According to DFT (r2SCAN), GeIr2O5 [Pm, No. 6] has a density of 10.40 g/cm³, an energy above competing phases of 100 meV/atom, a cohesive energy of 5.16 eV/atom and a states at Fermi level of 0.35 per eV per atom.
At the mBEEF level, the (11-20) facet of GdTlTe2 [R-3m, No. 166] (8.8 Å film) shows a surface ionization energy of 4.97 eV.
At the hybrid DFT (HSE06) level, KAgF2 [R-3m, No. 166] (remark: doubtful: it includes the strain energy of another functional's geometry) shows a formation energy of -1.94 eV per atom.
According to r2SCAN+rVV10, C6H14CuN8O10 [P-1] has a field gradient Vzz (Cu) of -15.6 ×10²¹ V/m², a field gradient's asymmetry (Cu) of 0.00, a quadrupole coupling size (Cu) of 82.8 MHz and a highest NQR line (Cu) of 41.4 MHz.
According to r2SCAN+rVV10 with HSE06 band edges, the AlAs(100)/LaOS(201) heterojunction, fit 2 has a valence offset (film less substrate) of 0.0589 eV and a conduction offset (film less substrate) of -0.475 eV.
At the DFT (r2SCAN) level, Nb4Pt5Sn5 [I-4] shows an elastic constant (C16) of -11.5 GPa.
At the hybrid DFT (HSE06) level, Ti3Pd4Sb4 [I-42m, No. 121] shows a calculated band gap of 0.96 eV.
According to DFT (r2SCAN), SrMg5Pd2 [Immm] has a width of hyperbolic range of 0.00 eV and a mean interband ε2 from 800 to 2500 nm of 39.
At the an estimate of the branch point (r2SCAN+rVV10) level, Ba3Cd2As2F4 [I4/mmm, No. 139] shows a height of the branch point above the valence-band top of -0.26 eV.
According to r2SCAN with spin–orbit coupling, Cs3VO2(SO4)2 [P2/c, No. 13] has a valence spin splitting of 0.00 meV, a valence spin splitting coefficient α of 0.00 eV Å, a conduction spin splitting of 0.00 meV and a conduction spin splitting coefficient α of 0.00 eV Å.
According to hybrid DFT (HSE06), the (100) facet of AgTlI2 [I4/mcm, No. 140] (12.3 Å film) has a surface energy of 0.08 J/m².
At the DFT (r2SCAN) level, Sc4Pd7Ge6 [Im-3m, No. 229] shows a wavelength (dip in reflectance) of 460 nm and a reflectance (dip in reflectance) of 42 %.
According to r2SCAN with HSE06 band edges, the Ti5Si3–O-terminated diamond(001) interface (remark: this method failed its lab check) has an electron barrier of 3.22 eV and a hole barrier of 2.07 eV.
At the DFT (r2SCAN) level, MnCo2As [Fm-3m, No. 225] shows a reflectance (450 nm) of 56 %, a reflectance (550 nm) of 50 %, a reflectance (633 nm) of 42 % and a reflectance (650 nm) of 40 %.
According to r2SCAN with HSE06 band edges, interstitial Al in Al4TiO8 [C2/m] (remark: further charges may be stable) has a zero phonon line (hole capture at charge +2) of 2.62 eV, a relaxation energy (hole capture at charge +2) of 0.83 eV, a mean phonon energy (hole capture at charge +2) of 90 meV, a lower bound on the Huang Rhys factor (hole capture at charge +2) of 9.3, a classical barrier to nonradiative capture (hole capture at charge +2) of 0.96 eV and an emission peak if radiative (hole capture at charge +2) of 1.79 eV.
At the DFT (PBEsol) level, Gd2B3C2 [Cmmm, No. 65] shows a current weighted mean free path at 300 K of 6.2 nm and a size of the currents spin polarisation of 0.0 %.
According to DFT (r2SCAN), Zr6CoNi [I4/mmm] has a magnetisation of 0.034 T and a spin polarisation at Fermi level of -4 %.
According to DFT (r2SCAN), Hf2ZrFe3 [P4/mmm, No. 123] has a field gradient Vzz (Hf) of 3.27 ×10²¹ V/m², a field gradient's asymmetry (Hf) of 0.00, a quadrupole coupling size (Hf) of 266 MHz, a highest NQR line (Hf) of 57.0 MHz, a field gradient Vzz (Zr) of 0.22 ×10²¹ V/m² and a field gradient's asymmetry (Zr) of 0.00.
At the HSE06+BSE level, SrZrP2O8 [C2/m, No. 12] shows a binding energy of the lowest direct exciton of 1.197 eV, an energy of the lowest bright exciton of 4.884 eV and a refractive index at 589 nm with excitons of 1.812.
At the PET-OMAD-S (machine-learned potential) level, SrCaPtAu [F-43m, No. 216] shows a longitudinal speed of sound in a polycrystal of 3.062 km/s, a transverse speed of sound in a polycrystal of 1.533 km/s and an elastic Debye temperature of 179.4 K.
At the r2SCAN+SOC level, the (001) facet of LaZn2In [Pmma, No. 51] (15.3 Å film) shows a work function of 3.49 eV.
According to DFT (r2SCAN), non-crystalline Fe–Co–B (39 at.% Fe, 28 at.% Co and 33 at.% B) (remark: a learned potential made the glass) has a harmonic heat capacity (100 K) of 0.218 J/(g K), a harmonic heat capacity (150 K) of 0.326 J/(g K), a harmonic heat capacity (200 K) of 0.399 J/(g K), a harmonic heat capacity (250 K) of 0.448 J/(g K), a harmonic heat capacity (300 K) of 0.481 J/(g K) and a harmonic heat capacity (400 K) of 0.523 J/(g K).
At the r2SCAN+U level, neutral Vac_Fe in Fe2BP3O12 [P63/m, No. 176] (Fe-rich) shows a change of net moment of 2 μB.
According to r2SCAN+rVV10, C12H14N4NiO6 [P-1, No. 2] has a calculated band gap of 1.86 eV.